{"compound": "RuNi7", "space_group": "Fm-3m", "method": "GGA-PBEsol", "net moment per formula unit [μB]": 4.16}